DFT results

[r²SCAN] monoclinic Ca2Cu3Zn2 intermetallic [#12]: average Bader charge of Ca = 1.34 e, average Bader charge of Cu = -0.61 e, average Bader charge of Zn = -0.43 e
[HSE] monoclinic RbNb2PS10 [#7]: calculated band gap Eg = 2.5 eV
[r2SCAN+rVV10] C5H6ClN3 [P21/c]: energy above the ground-state hull = 259 meV per atom, cohesive energy (E_coh) = 4.65 eV atom⁻¹, mass per unit volume = 1.57 g cm⁻³
[r2SCAN+rVV10] monoclinic barium gold bismuth antimonide (BaAu2BiSb) [#11]: volume-normalized absorption cross section of a small nanosphere in water (400–700 nm) = 15 μm²/μm³, volume-normalized absorption cross section of a small nanosphere in water (700–1350 nm) = 6.6 μm²/μm³
[r²SCAN] tetragonal zirconium palladium bismuth antimonide (Zr3Pd4Bi2Sb2) [#121], recoil-free γ-ray resonance absorption by antimony-121: Sb Mössbauer isomer shift with respect to InSb = 1.74 mm/s, electric quadrupole interaction parameter eQV_zz for antimony = 3.42 mm/s, Vzz(Sb) = -7.81 ×10²¹ V/m², asymmetry parameter of the electric field gradient at Sb = 0.11
[r2SCAN shifted to the HSE06 gap] monoclinic lanthanum aluminum chromium sulfide (La2AlCrS6) [#14]: refractive index (589 nm, nearly ⊥ bc plane) = 3.13, n(589 nm) at 5° from c = 3.20, refractive index for 589 nm light polarised parallel to the b-axis = 3.27
[r2SCAN+rVV10] monoclinic strontium lead tin selenide (Sr2PbSnSe4) [#10]: electron occupation of the 6s subshell per lead atom = 2.0, barycentre of the filled part of the Pb 6s band referenced to the valence band edge Ev = -7.26 eV, electron occupation of the 6p subshell per lead atom = 1.6, electron occupation of the 5s subshell per tin atom = 1.9, barycentre of the filled part of the Sn 5s band referenced to the valence band edge Ev = -5.39 eV, electron occupation of the 5p subshell per tin atom = 1.6
[r2SCAN+rVV10] trigonal strontium magnesium arsenide (SrMg2As2) [#164]: specific heat at constant volume at 298 K = 0.406 J g⁻¹ K⁻¹
[r2SCAN + spin-orbit coupling] alpha-tungsten trioxide [#130] (remark: The undoped crystal's own electrons and holes change the coefficient by 10 μV/K or more up to 10¹⁸ per cm³ at 900 K, and the second set's often at heavier doping and lower temperature too. Those values hang on the gap, and on giving electrons and holes the same relaxation time. r2SCAN usually makes a gap too narrow. HSE06 gives these bands a gap of 2.33 eV): intrinsic S at T = 900 K (DOS scattering model) = -845 μV K⁻¹
[r²SCAN] CsRbSe [F-43m] (remark: without LO-TO splitting): highest phonon wavenumber at q = 0 (without LO–TO splitting) = 94 1/cm
[GGA-PBEsol] orthorhombic Sc3Zr2TiCo6 intermetallic [#65], -1.2% biaxial strain in the (001) plane: volume per atom = 15 Å³/atom
[HSE] monoclinic indium aluminum nitride (In3AlN4) [#8], substitutional Si impurity at the Al site (remark: further charges may be stable): E(1+/0) - E_VBM = 1.40 eV, E_CBM - E(1+/0) = 0.01 eV
[r²SCAN] orthorhombic Zr2Zn3Ga3 intermetallic [#47]: plasma energy = 5.23 eV, RMS Fermi velocity = 8.22 ×10⁵ m/s, resistivity–mean free path product (ρλ) = 15.7 ×10⁻¹⁶ Ω m², ωp,min = 5.00 eV, Drude plasma energy (maximum over directions) = 5.39 eV, product of bulk resistivity and mean free path (ρ0λ) along the optimal axis = 14.3 ×10⁻¹⁶ Ω m²
[r²SCAN] monoclinic CsCrP2S7 [#5]: size of the Cr NMR quadrupolar coupling CQ = 2.23 MHz, max. NQR freq. (Cr) = 1.14 MHz, Vzz(P) = 3.06 ×10²¹ V/m², asymmetry parameter of the electric field gradient at P = 0.29
[r2SCAN with HSE06 band edges] wolframite InTaO4 [P2/c], interstitial Ta (remark: further charges may be stable): E(1+/0) - E_VBM = 4.46 eV, E_CBM - E(1+/0) = 0.84 eV
[r²SCAN] rhombohedral Y3Fe2Ni7 intermetallic [#166]: average Bader charge of Y = 1.57 e, average Bader charge of Fe = 0.04 e, average Bader charge of Ni = -0.68 e
[r2SCAN+rVV10] orthorhombic sodium tin telluride (NaSn4Te5) [#71]: compression modulus = 42 GPa
[r2SCAN shifted to the HSE06 gap] tetragonal Ra2Cu2CmNbO8 [#123]: calculated absorption onset energy minus bandgap = 0.02 eV, direct optical absorption onset E_onset at 10 μm⁻¹ = 2.68 eV, direct absorption coefficient at 589 nm = 0.00 per μm, photovoltaic efficiency limit of a 0.5 μm film from direct optical transitions = 17.7 %
[r²SCAN] hexagonal hafnium iridium aluminum germanide (Hf3IrAl3Ge2) [#189]: Vzz(Al) = -2.41 ×10²¹ V/m², asymmetry parameter of the electric field gradient at Al = 0.36
[HSE] triclinic C11H14ClNO3S [#2]: calculated min. direct gap = 4.95 eV, calculated electronic band gap Eg with SOC included = 4.93 eV
[r2SCAN+rVV10 and r2SCAN] 3R-zinc indium sulfide: average electronic dielectric constant = 6.80 [measured: ZnIn2S4 (phase not stated): electronic permittivity 6 (in the basal plane, 300 K, uniaxial (non-spinel) modification, infrared)]
[GGA-PBEsol] Al4NP2Bi [P-4m2]: lowest zone-center optical phonon frequency (negative if imaginary) = 33.35 1/cm
[r2SCAN and r2SCAN+rVV10] BaBi2F12 [P1]: ion-clamped dielectric constant = 2.42, ionic dielectric constant ε_ion = 4.74, refr. index = 1.56, birefringence = 0.028, sub-gap reflectivity R = 0.047, electronic polarizability αe = 17.7 Å³ per formula unit
[r²SCAN] tetragonal CaIrGeSi2 [#107]: elastic constant C11 = 139 GPa, elastic constant C12 = 92.9 GPa, elastic constant C13 = 88.7 GPa, elastic constant C33 = 199 GPa, elastic constant C44 = 46.2 GPa, elastic constant C66 = 46.2 GPa